First-principles data

Fe2Mn2Ni5Pd (space group No. 47) by PBEsol -> mean interatomic distance between manganese and its 12 nearest neighbouring atoms 2.524 Å